Formula; Space group; System; Method; Remark; Result; measured
monoclinic ordered Mg0.25Zn0.75O; Cm; -; r²SCAN; -; "gap slope with pressure 15.0 meV/GPa; calculated gap slope with log volume -2.15 eV; calculated least direct gap slope with log volume -2.15 eV; hydrostatic bulk modulus 143 GPa"; -
cubic manganese palladium carbide Mn3PdC; Pm-3m; -; r²SCAN; -; net magnetic moment 0.00 μB per atom; -
monoclinic TaOCl2; C2/m; -; r2SCAN+rVV10; -; "field gradient Vzz (Ta) -56.5 ×10²¹ V/m²; field gradient's asymmetry (Ta) 0.18; quadrupole coupling size (Ta) 4333 MHz; highest NQR line (Ta) 926 MHz; field gradient Vzz (O) -1.46 ×10²¹ V/m²; field gradient's asymmetry (O) 0.18"; -
MgF2(100) (P4_2/mnm)/XeF2(110) (I4/mmm) junction; -; -; r2SCAN+rVV10 with HSE06 band edges; -; "valence offset (film less substrate) -2.02 eV; conduction offset (film less substrate) 3.73 eV"; -
monoclinic BaTeO3; P2_1/m; -; r²SCAN; -; "electron Frohlich coupling 6.93; hole Frohlich coupling 6.94; mean longitudinal polar phonon 32 meV"; -
tetragonal lanthanum rhodium boride LaRh2B2; I4/mmm; -; r²SCAN; -; "electrons per atom (filled shells, La 5d) 1.9; band centre from the Fermi level (filled shells, La 5d) -2.81 eV; electrons per atom (filled shells, La 4f) 0.2; band centre from the Fermi level (filled shells, La 4f) -2.10 eV; electrons per atom (filled shells, Rh 4d) 8.1; band centre from the Fermi level (filled shells, Rh 4d) -3.64 eV"; -
monoclinic Na2SnTeO6; P2_1/c; -; r²SCAN; -; "mean on site force constant (Na) 66 N/m; mean on site force constant (Sn) 402 N/m; mean on site force constant (Te) 720 N/m; mean on site force constant (O) 221 N/m"; -
tetragonal AlZr2Ti intermetallic; P4/mmm; -; PET-MAD-S 1.6 (machine-learned potential); -; "elastic constant C44 64.23 GPa; Poisson's ratio (Hill average) 0.351; longitudinal speed of sound in a polycrystal 5.000 km/s; transverse speed of sound in a polycrystal 2.396 km/s; elastic Debye temperature 295.8 K"; -
amorphous Zn43In33Ga24 oxide; -; -; r2SCAN+rVV10; "a learned potential made the glass; this method failed its lab check; its conductivities tend to be low"; "Allen-Feldman thermal conductivity (100 K) 0.456 W/(m K); Allen-Feldman thermal conductivity (150 K) 0.590 W/(m K); Allen-Feldman thermal conductivity (200 K) 0.679 W/(m K); Allen-Feldman thermal conductivity (250 K) 0.739 W/(m K); Allen-Feldman thermal conductivity (400 K) 0.829 W/(m K); Allen-Feldman thermal conductivity (500 K) 0.856 W/(m K)"; -
cubic holmium nitride HoN; Fm-3m; -; r²SCAN; 4f levels left out; "energy above hull 0.0 meV/atom; density 10.4 g/cm³"; density 10.26 g/cm³ (cubic, theoretical)
La2Ga4Al3; Cmce; -; r²SCAN; -; "interband ε2 (3 eV) 17; interband ε2 (5 eV) 7.5"; -
quartz (SiO2); P3_221; H at an interstitial site complexed with F at the O position; r²SCAN; -; "binding energy (positive if they attract) (F_O(+1) + H_i(+1) → F_O–H_i(+2)) -0.66 eV; binding energy (positive if they attract) (F_O(+1) + H_i(-1) → F_O–H_i(0)) 3.61 eV; binding energy (positive if they attract) (F_O(-1) + H_i(-1) → F_O–H_i(-2)) -0.53 eV"; -